According to DFT (r2SCAN), rhombohedral Li2La6As7 (space group No. 148) has a unit-cell volume (hexagonal axes, 45 atoms) of 1257 Å³ and a volume per atom of 27.94 Å³.

According to r2SCAN+D3(BJ), C6H14Fe2N4O4Se2 (space group P-1) has a unit-cell volume (Z = 1) of 349.8 Å³ and a volume per atom of 10.93 Å³.